First-principles data

- La<sub>2</sub>Mg<sub>4</sub>CoPt (space group Amm2): r2SCAN C11 79.7 GPa, C12 48.2 GPa, C13 27.3 GPa, C22 72.6 GPa, C23 42.8 GPa, C33 94.3 GPa
- Sc2CuAl3 (space group R-3m): PBEsol rigidity modulus 69 GPa, Young's modulus of elasticity 168 GPa
- VP<sub>2</sub>O<sub>7</sub> (space group P2<sub>1</sub>), (001)-oriented surface, top layer O (out of PO<sub>2</sub>), then PO (out of PO<sub>2</sub>) and O: r2SCAN+U filled surface-state level above E<sub>v</sub> 0.17 eV, mean in-plane tensile surface stress -0.3 N/m
- ordered CdS<sub>0.75</sub>Te<sub>0.25</sub> (space group P3m1): r2SCAN electron band mass 0.11 m_e
- Eu2(C2O4)(HPO3)2·4H2O (space group P-1): r2SCAN C-site V<sub>zz</sub> 3.83 ×10²¹ V/m², EFG asymmetry parameter η at the C site 0.29, P-site V<sub>zz</sub> 2.46 ×10²¹ V/m², EFG asymmetry parameter η at the P site 0.84
- ilmenite NaSbO3 (space group R-3), (0001) surface: r2SCAN surface ionization potential (IP) 5.64 eV
- Ra<sub>2</sub>PuTiO<sub>6</sub> (space group Fm-3m): r2SCAN shifted to the HSE06 gap static refractive index n(0) 2.13, clamped-ion dielectric permittivity ε(∞) 4.55, n at 589 nm 2.19, Abbe value 26, direct optical absorption onset E<sub>onset</sub> at 1 μm⁻¹ 3.61 eV, theoretical absorption threshold measured from the band-gap energy 0.17 eV
- Mg<sub>7</sub>SBr<sub>12</sub> (space group R-3): r2SCAN+rVV10 shifted to the HSE06 gap static refractive index n(0) 1.89, clamped-ion dielectric permittivity ε(∞) 3.58, n at 589 nm 1.93, long-wavelength birefringence 0.004, 589 nm birefringence 0.004, Abbe value 34